Within r2SCAN+D3(BJ)-ATM, LiTaNb2O8 (Cm) (remark: doubtful: it includes the strain energy of another functional's geometry) is found to have a mixing energy relative to LiNb3O8 and LiTa3O8 in the Cm structure of 8.165 meV atom⁻¹.